First-principles data

According to HSE06, the $\mathrm{H_{i}}$ defect in a-Al-N (50 at.% N, balance Al) (⟨…⟩ over sites) (remark: this method missed its lab check in oxides; a learned potential made the glass; only 1 of 6 sites gave a value) has a vertical charge transition level above the VBM, charge 0 to +1 of 1.48 eV, a vertical (Franck–Condon) 0 → +1 transition level below the CBM of 1.91 eV, a vertical charge transition level above the VBM, charge -1 to 0 of 0.30 eV and a vertical (Franck–Condon) -1 → 0 transition level below the CBM of 3.43 eV.

At the HSE06 level, the $\mathrm{P_{Zr}}$ defect in a-O-Zr (33.3 at.% Zr, balance O) (⟨…⟩ over sites) (remark: this method missed its lab check; a learned potential made the glass) shows a vertical charge transition level above the VBM, charge 0 to +1 of 1.03 eV, a vertical (Franck–Condon) 0 → +1 transition level below the CBM of 4.18 eV, a vertical charge transition level above the VBM, charge 0 to -1 of 4.62 eV, a vertical (Franck–Condon) 0 → -1 transition level below the CBM of 0.60 eV, a vertical charge transition level above the VBM, charge -1 to 0 of 1.18 eV and a vertical (Franck–Condon) -1 → 0 transition level below the CBM of 4.03 eV.